| crystal | symmetry | theory | unit cell volume (hexagonal axes, Z = 6) [Å³] |
|---|---|---|---|
| SrMgBiI | R-3m | DFT-LDA | 837.7 |